DFT results

* TbRhGe2 (space group Immm): r2SCAN (remark: metallic, and in good metals electrons carry most of the heat) B/G 2.23, longitudinal sound velocity 4.68 km/s, shear sound velocity 2.48 km/s, Debye velocity 2.77 km/s, θ_D 310 K, κ_ph,min 0.76 W/(m K)
* WAl₂O₆ (space group P4₂/mnm, tetragonal): r2SCAN vib. free energy (50 K) 84 meV atom⁻¹, vib. free energy (100 K) 83 meV atom⁻¹, vib. free energy (200 K) 78 meV atom⁻¹, vib. free energy (298 K) 67 meV atom⁻¹, vib. free energy (600 K) 1 meV atom⁻¹, vib. free energy (1000 K) -139 meV atom⁻¹
* SnAlPd₄Ba₂ (space group P3̄m1, trigonal): r2SCAN real part of the dielectric function at 633 nm -1.8, ε″(633 nm) 7.1
* CuK₂As (space group Cmcm, orthorhombic): HSE06 computed bandgap energy 1.88 eV
* AcSCl (space group F-43m), -1% biaxial strain in the (111) plane: r2SCAN lowest zone-center optical phonon frequency (negative if imaginary) 150.6 cm^-1, ⟨ε_∞⟩ 4.345, isotropically averaged refractive index n(λ → ∞) 2.084, signed birefringence (n_ε − n_ω) -0.001
* PuCe₂La₃N₆ (space group C2/m, monoclinic): r2SCAN ⟨V_Bader⟩(La) 20.1 Å³, ⟨V_Bader⟩(Ce) 17.8 Å³, ⟨V_Bader⟩(Pu) 18.2 Å³, ⟨V_Bader⟩(N) 15.2 Å³
* CrO₂Cl₂ (space group P2₁, monoclinic): r2SCAN+rVV10 average net Bader charge per Cr atom 2.00 e, average net Bader charge per Cl atom -0.38 e, average net Bader charge per O atom -0.62 e
* Ti3MoAu (space group Cmcm): r2SCAN worst-axis ρ_0λ 63.9 ×10⁻¹⁶ Ω m²
* CdBaPH (space group R3̄m, rhombohedral): HSE06 computed bandgap energy 1.40 eV
* barium dititanate (space group Pnma, orthorhombic), hole trapped by its own lattice distortion: r2SCAN E_ST 0.64 eV, energy level above the valence band maximum 2.02 eV, energy cost of the lattice distortion 1.38 eV
* ScSrTe₃ (space group C2/m, monoclinic): r2SCAN VRH shear modulus G 13.22 GPa, Hill Young's modulus E_H 34.39 GPa, maximum phonon frequency at Γ (simulation cell) 209.8 cm^-1, Poisson's ratio from the Hill-averaged bulk and shear moduli 0.301, longitudinal sound speed in the polycrystalline material 3.173 km/s, speed of sound (shear waves, polycrystal) 1.694 km/s
* PbPdTi (space group P4̄m2, tetragonal): r2SCAN Debye sound velocity 2.16 km/s, highest acoustic velocity v_max over all propagation directions 4.30 km/s, minimum sound velocity over all directions 1.54 km/s, acoustic impedance Z (polycrystal) 40.2 MRayl, Cahill minimum thermal conductivity κ_min at 300 K 0.56 W/(m K)
* P63/mmc Cd(0001) on F-43m BAs(111)B, fit 2: r2SCAN+rVV10 with HSE06 band edges (remark: this method failed a lab check: a barrier's change between two metals on one substrate) Φ_Bn 1.64 eV, Φ_Bp 0.111 eV
* InPtRh₂Sc₄ (space group R3̄m, rhombohedral): r2SCAN Sc-3d N(E_F) per eV per Sc atom 0.42, Rh-4d N(E_F) per eV per Rh atom 0.63, Pt-5d N(E_F) per eV per Pt atom 0.28, In-5s N(E_F) per eV per In atom 0.070, In-5p N(E_F) per eV per In atom 0.53
* Y4OsTe (space group Pnma): r2SCAN+rVV10 computed bandgap energy 0.00 eV
* La₁₂GeSi₆ (space group Im3̄, cubic): r2SCAN volume-specific absorption cross-section σ_abs/V of a small sphere in H₂O (400–700 nm) 17 μm²/μm³, volume-specific absorption cross-section σ_abs/V of a small sphere in H₂O (700–1350 nm) 4.5 μm²/μm³